At the GGA-PBEsol level, tetragonal Ca2Mg2Cd (space group No. 139) shows a total magnetic moment per atom of 0.0 μ_B/atom.